## FePtCl6·6H2O (space group P-1)
HSE06 results
highest Fe on-site moment magnitude within atom-centered spheres: 3.51 Bohr magnetons

## GaCuTiSc (space group F-43m)
r2SCAN results
lightness (L*): 70
CIELAB red-green coordinate a*: 4
b* value: -2
C*: 5

## Au3Pd3Fe2 (space group Pmmm)
r2SCAN results
absolute value of the spin moment μS at the Fe site (SOC included): 3.50 Bohr magnetons

## AuYSrSeTe2 (space group Cmcm)
HLE16 results
hole eff. mass (directional harmonic avg.): 0.488 m0

## RbGeO6I (space group P312)
DD-r2SCANH results
calculated largest gap near EF: 6.583 eV
calculated highest occupied to lowest unoccupied eigenvalue gap: 6.583 eV

## Cu2YLaO2Se2 (space group P4mm)
r2SCAN results
La 5d electron count per atom (filled states): 1.3
band center ε_5d − E_VBM of occupied La states: -4.23 eV
La 4f electron count per atom (filled states): 0.2
band center ε_4f − E_VBM of occupied La states: -3.18 eV
Y 4d electron count per atom (filled states): 1.3
band center ε_4d − E_VBM of occupied Y states: -4.25 eV

## Ni12Sc (space group I4/mmm)
r2SCAN with spin–orbit coupling results
magnetization due to electron spin: 0.55 T

## Hf2TiPd4Sb4 (space group I-42m)
HSE06 results
calculated energy gap: 0.82 eV

## LaSbSe (space group Imm2)
r2SCAN+rVV10 results
mean Bader basin volume V_Bader of La: 21.8 Å³
mean Bader basin volume V_Bader of Sb: 30.4 Å³
mean Bader basin volume V_Bader of Se: 31.6 Å³

## NaKS (space group Pnma), vacant S site
DD-RSH-CAM results
remark: further charges may be stable
ε(+/2+) − Ev: 2.20 eV
Ec − ε(+/2+): 2.68 eV
ε(0/+) − Ev: 3.42 eV
Ec − ε(0/+): 1.46 eV

## Ag32HfY31 (space group Im-3m)
r2SCAN results
formation enthalpy: -0.31 eV atom⁻¹

## HfCr2Tl3Se6 (space group C2/m)
r2SCAN results
absolute value of the spin moment μS at the Cr site (SOC included): 3.11 Bohr magnetons
total spin mag. moment incl. SO coupling: 6.89 μB per formula unit

## Tc2FeSr3O9 (space group P-3m1)
r2SCAN+U results
N_4d(EF) of Sr in states/(eV·Sr atom): 0.026
N_3d(EF) of Fe in states/(eV·Fe atom): 0.003
N_4d(EF) of Tc in states/(eV·Tc atom): 1.02
N_2p(EF) of O in states/(eV·O atom): 0.19

## ZnAg2GeTe4 (space group I-4)
HSE06+D3 results
mean atomic volume: 29.1 Å3/atom

## Zr3Si (space group I4/mmm)
r2SCAN results
Zr 4d electron count per atom (filled states): 3.1
normalized first moment of the occupied Zr 4d projected density of states about EF: -1.79 eV
Si 3p electron count per atom (filled states): 3.1
normalized first moment of the occupied Si 3p projected density of states about EF: -3.13 eV

## La2MgSnO6 (space group P21/c)
r2SCAN results
La-projected mean phonon frequency: 131 1/cm
Mg-projected mean phonon frequency: 331 1/cm
Sn-projected mean phonon frequency: 222 1/cm
O-projected mean phonon frequency: 395 1/cm

## Pd6ZrSc5 (space group Immm)
r2SCAN results
worst-axis resistivity scaling figure of merit ρ0 × λ: 11.2 ×10⁻¹⁶ Ω m²

## ordered K0.5Na1.5ThTe3 (space group C2/m)
r2SCAN+rVV10 results
E_hull: 46 meV atom⁻¹
atomization energy per atom: 4.01 eV atom⁻¹
mass density: 5.39 g/cm³
ΔHf (incl. SOC): -1.333 eV atom⁻¹

## NaIH6 (space group R-3m)
vdW-DF-C09 results
lowest optical phonon frequency at Γ (imaginary shown as negative): -150.9 1/cm

## ordered CuIn0.5Al0.5S2 (space group I-4), vacant S site, at the defect's most favorable μ limit
r2SCAN with HSE06 band edges results
defect formation energy ΔHD,q (q = 0, EF = EV): 1.65 eV
defect formation energy ΔHD,q (q = -1, EF = EV): 3.82 eV
defect formation energy ΔHD,q (q = -2, EF = EV): 5.94 eV

## Ta3Os (space group Pm-3n), +0.75% uniaxial strain along [110]
MACE-MPA-0 (machine-learned potential) results
mean atomic volume: 16.9 Å3/atom

## Al5InSr4Ba (space group P-6m2)
r2SCAN results
N_5d(EF) of Ba in states/(eV·Ba atom): 0.71
N_4d(EF) of Sr in states/(eV·Sr atom): 0.46
N_5s(EF) of In in states/(eV·In atom): 0.009
N_5p(EF) of In in states/(eV·In atom): 1.50
N_3p(EF) of Al in states/(eV·Al atom): 0.38

## Cu7AgF12 (space group Im-3)
r2SCAN results
logarithmic volume derivative of the magnetic moment: 0.04
modulus of hydrostatic compression: 100 GPa

## NbTi3N (space group Pm-3m)
r2SCAN results
plasma frequency: 4.47 eV
rms band velocity at the Fermi level: 4.52 ×10⁵ m/s
ρ·λ: 11.4 ×10⁻¹⁶ Ω m²